Simulation summary

rhombohedral Al12MnMg16 in R3m | DFT-r2SCAN | convex hull distance ΔE_hull 35 meV/atom | cohesive energy 2.55 eV atom⁻¹ | density 2.26 g/cm³
tetragonal ZnRuCo2N in P4/mmm | DFT-r2SCAN | theoretical band-gap energy 0.0 eV
monoclinic CuNbTe2 in P21/m, (0 0 1) facet, 13.8 Å thick film | DFT-r2SCAN | mean density of states in a window of roughly ±0.2 eV centred on E_F 0.285 states/eV per atom
triclinic NF in P-1 | DFT-HSE06 | theoretical minimum direct band gap 6.181 eV
monoclinic HfBaGe2O7 in C2, temperature: 300 K | DFT-r2SCAN | intragrain lattice thermal conductivity along a for a grain size of 100 nm 3.3 W/m-K | lattice thermal conductivity along the b axis within a single 100 nm grain 2.1 W/m-K | κ_L ∥ c (within one 100 nm grain) 3.5 W/m-K
monoclinic C7H6AgN5 in P21/c | r2SCAN+rVV10 | convex hull distance ΔE_hull 246 meV/atom | cohesive energy 4.94 eV atom⁻¹ | density 2.39 g/cm³
monoclinic Nb2Se5 in C2/c | DFT-PBEsol | a-axis lattice constant 15.47 Å | b-axis lattice constant 6.481 Å | lattice parameter c 6.579 Å | density 6.006 g/cm³ | average nearest-neighbor distance ⟨d_NN⟩ 2.465 Å | cell angle beta (conventional cell) 103.2 deg
amorphous Hf82Lu18 oxynitride with 50% N | r2SCAN+rVV10 (remark: a learned potential made the glass) | high-frequency relative permittivity (ε_∞) 5.95 | total static dielectric constant 27.9
tetragonal Al4GaAu3Y2 in P-4m2 | PBEsol + SOC | Tc with μ* = 0.10 0.62 K | Tc with μ* = 0.16 0.12 K
gallium antimonide/In0.75Ga0.25As0.375Sb0.625 heterojunction, strained to GaSb (110) | HSE06 + SOC | conduction-band offset (In0.75Ga0.25As0.375Sb0.625 minus GaSb) -0.474 eV | theoretical energy gap of GaSb 0.593 eV
monoclinic Y2C3N6 in C2/m | DFT-HSE06 | theoretical band-gap energy 3.6 eV
tetragonal SnTi5Te2 in I4/mcm | r2SCAN+rVV10 (remark: the magnetic order is undecided) | largest atom-resolved magnetic moment 0.17 Bohr magnetons | spontaneous magnetization 0.00 T | magnitude of the spin polarization at the Fermi level 0.00 % | energetic preference for ferromagnetism over the lowest-lying alternative ordering 0.0 meV per magnetic atom
triclinic OsLa6Cs4Br13 in P-1 | r2SCAN+rVV10 | closest La–Os contact distance 2.71 Å | closest La–Br contact distance 3.02 Å | closest Cs–Br contact distance 3.64 Å
orthorhombic Zn2BaAs2, (1 0 1) facet | DFT-r2SCAN (remark: may be polar) | surface energy 0.7 J m⁻²
cubic Mg3Y in Pm-3m | DFT-r2SCAN | reflectivity (450 nm) 43 % | reflectivity (550 nm) 49 % | reflectivity (633 nm) 57 % | reflectivity (650 nm) 59 %
monoclinic PbAgAsS3 in P21/c | DFT-r2SCAN | m_h at 19° to [100] 0.79 m_e | effective hole mass parallel to b 3.3 m_e | m_h at 19° to the (001) plane normal 4.1 m_e